GaSeS in P1; r²SCAN and r²SCAN+rVV10 (remark: signs depend on the cell's orientation); ions' part of the Pockels coefficient (r22): -3.09 pm/V; ions' part of the Pockels coefficient (r13): 1.26 pm/V; ions' part of the Pockels coefficient (r43): -1.33 pm/V; ions' part of the Pockels coefficient (r11): 1.61 pm/V; ions' part of the Pockels coefficient (r23): 2.27 pm/V; ions' part of the Pockels coefficient (r62): -0.91 pm/V
tetragonal CdGeN2 in No. 122; r²SCAN (remark: signs depend on the cell's orientation); ions' part of the Pockels coefficient (r41): 0.51 pm/V; ions' part of the Pockels coefficient (r63): 0.18 pm/V
cubic Li4BH10N3 in No. 199; r²SCAN (remark: signs depend on the cell's orientation); ions' part of the Pockels coefficient (r41): 0.12 pm/V
Sr2BiGaS5 in Cmc21; r²SCAN and r²SCAN+rVV10 (remark: signs depend on the cell's orientation); ions' part of the Pockels coefficient (r51): -3.48 pm/V; ions' part of the Pockels coefficient (r23): -2.15 pm/V; ions' part of the Pockels coefficient (r33): -1.85 pm/V; ions' part of the Pockels coefficient (r13): -1.48 pm/V; ions' part of the Pockels coefficient (r42): 0.26 pm/V
hexagonal Sr4OCl6 in No. 186; r²SCAN and r²SCAN+rVV10 (remark: signs depend on the cell's orientation); ions' part of the Pockels coefficient (r51): -0.43 pm/V; ions' part of the Pockels coefficient (r33): -0.23 pm/V; ions' part of the Pockels coefficient (r13): -0.19 pm/V
trigonal Zn2SrBaO2Te2 in No. 156; r²SCAN (remark: signs depend on the cell's orientation); ions' part of the Pockels coefficient (r33): -1.79 pm/V; ions' part of the Pockels coefficient (r51): -0.69 pm/V; ions' part of the Pockels coefficient (r22): 0.28 pm/V; ions' part of the Pockels coefficient (r13): -0.37 pm/V
trigonal ordered Ge0.75Si0.25O2 in No. 154; r²SCAN (remark: signs depend on the cell's orientation); ions' part of the Pockels coefficient (r11): 0.16 pm/V; ions' part of the Pockels coefficient (r41): -0.15 pm/V
tetragonal MgAg2SiS4 in No. 82; r²SCAN (remark: signs depend on the cell's orientation); ions' part of the Pockels coefficient (r41): -1.16 pm/V; ions' part of the Pockels coefficient (r63): -1.09 pm/V; ions' part of the Pockels coefficient (r51): -0.14 pm/V; ions' part of the Pockels coefficient (r13): -0.17 pm/V
Mg4P6N12Se in I-43m; r²SCAN (remark: signs depend on the cell's orientation); ions' part of the Pockels coefficient (r41): -0.11 pm/V
cubic Fe3Mg4Ca4H22 in No. 215; r²SCAN (remark: signs depend on the cell's orientation); ions' part of the Pockels coefficient (r41): 1.18 pm/V